First-principles data

compound & space group & theory & remark & result \\
\hline
CuNi$_7$Ta$_{16}$O$_{48}$ & P-1 & HSE06 hybrid DFT & the magnetic order is undecided & net magnetic moment 1.00 μB/formula unit \\
L12 MnNi$_3$ & - & PW91 & - & net moment per formula unit 5.04 μB \\
YbSn & P4/mmm & r2SCAN+rVV10 & - & magnetic moment per formula unit 0.00 μB \\
EuIr$_9$P$_5$ & P6$_3$/mmc & PBE+U & another spin order may be lower & magnetic moment 6.98 μB/formula unit \\
2H-CuInO$_2$ & - & r2SCAN meta-GGA & - & magnetic moment 0.00 μB/formula unit \\
Sc$_2$HfFe$_6$ & Imma & r2SCAN meta-GGA & - & total magnetic moment 10.34 μB per formula unit \\
SiTe$_2$ & I4$_1$/acd & r2SCAN meta-GGA & - & magnetic moment per formula unit 0.00 μB \\
Mn2GeO5 & Cc & r2SCAN+U+rVV10 & - & net moment m per formula unit 8.0 μB \\
LiMnPO4 & Pnma & r2SCAN+U & - & net magnetic moment 0.00 μB per formula unit \\
TaNiB2 & Pnma & r2SCAN meta-GGA & - & total magnetic moment per formula unit 0.00 μB \\
Sc$_2$Ir$_5$P$_2$ & P4/mmm & r2SCAN meta-GGA & - & magnetic moment per formula unit 0.00 μB \\
LuZnGe$_2$ & P4/mmm & r2SCAN meta-GGA & - & net magnetic moment 0.00 μB per formula unit \\